Q: What does r²SCAN give for HfSiLuOx glass (Hf:Si:Lu = 54:30:16) (remark: a learned potential made the glass)?
A: The static relative permittivity ε_r is 13.248.